Calculated properties

According to optB88-vdW, Sn substituting for Zn (site 3 of 4) in MgZn2O3 [Amm2] (1 in 8) (remark: doubtful: it includes the strain energy of another functional's geometry) has a ΔE_sub of 2.36 eV. According to DFT-r2SCAN, YBi2O4Br [P4/mmm] (evaluated at temperature T = 600 K) has a median speed of the phonons responsible for heat conduction along the hardest heat-flow direction of 1.7 km/s and a median lifetime of heat-carrying phonons along the direction of lowest thermal conductivity of 18 ps. According to DFT-r2SCAN, Cs2PbH4 [I4/mmm] has a calculated E_gap of 0.30 eV. At the DFT-r2SCAN level, YbPdIn2 [Cmcm] shows a mean atomic volume of 22.3 Å³/atom.